DFT results

crystal	method	shortest distance across [Å]	interface dipole [eV]
cubic Co₂MnGe(111)/cubic BN(110) interface	r2SCAN+rVV10	1.96	-1.06